DFT results

r2SCAN+U run on BaSr7MnFe7O24 in R3m finished: cell volume V (hexagonal axes, Z = 3) = 1381 Å³, volume per atom = 11.51 Å³
DFT (LDA) run on half-Heusler ZrRhBi finished: conventional cell volume = 255.3 Å³, number of formula units Z = 4
SevenNet-l3i5+D3(BJ) (machine-learned potential) run on SP₂O₆F₂ in P-3 finished: volume of the unit cell (11 atoms) = 140.2 Å³
DFT (LDA) run on Sc3Bi2Se in C2/m finished: unit cell volume (Z = 2) = 278.4 Å³
r2SCAN+rVV10 run on Ba₃TaP₄ in Pnma finished: volume of the unit cell = 923.5 Å³, number of formula units Z = 4
optB88-vdW run on Sb4SeS in P-3m1 finished: unit-cell volume (12 atoms) = 345.2 Å³
SCAN run on NbW₂Mo₂C₅ in P3m1 finished: cell volume (Z = 1) = 105.3 Å³
MACE-MPA-0 (machine-learned potential) run on ZrRuMnAl in F-43m finished: volume of the unit cell = 250.0 Å³, number of atoms in the cell = 16
DFT-PBE run on DyNiB₄ in Imma finished: volume of the conventional unit cell (Z = 4) = 247.0 Å³
DFT-PBEsol run on PrNiGe in P6₃/mmc finished: conventional cell volume = 111.9 Å³, number of formula units Z = 2
MS-PBEl run on TaPd in P4/nmm finished: cell volume = 64.96 Å³, number of formula units Z = 2
DFT (r2SCAN) run on MnSiGe in Fmm2 finished: cell volume (12 atoms) = 150.6 Å³
PET-MAD-S 1.6 (machine-learned potential) run on Zn₂Hg₂SSe₃ in P3m1 finished: cell volume V = 201.7 Å³, number of atoms in the cell = 8
DFT (r2SCAN) run on K3SbS4 in I-43m finished: unit cell volume (16 atoms) = 465.2 Å³, volume per atom = 29.07 Å³
PET-MAD-S 1.6 (machine-learned potential) run on Li₂TiO₃ in C2/c finished: unit cell volume = 205.9 Å³, number of atoms in the cell = 24
r2SCAN+D3(BJ)-ATM run on C₆H₆N₂O₂ in Pna2₁ finished: unit-cell volume (Z = 4) = 583.3 Å³